Calculated properties

When RbY21Ni14Si14Cl14 in P-3, trigonal is calculated with r²SCAN+rVV10, the volume of the unit cell is 1496 Å³ and the number of formula units Z is 1.
We ran r²SCAN+rVV10 on BaPd2InF in P4/nmm, tetragonal and found that its unit-cell volume is 214.5 Å³ and its number of atoms in the cell is 10.
We ran PBEsol on Ga5Al2P4Sb3 in R3m, rhombohedral and found that its unit cell volume (hexagonal axes) is 998.7 Å³ and its number of formula units Z is 3.
We ran r²SCAN+rVV10 on Sr2ScF7 in P2_1/c, monoclinic and found that its unit cell volume (40 atoms) is 535.6 Å³ and its volume per atom is 13.39 Å³.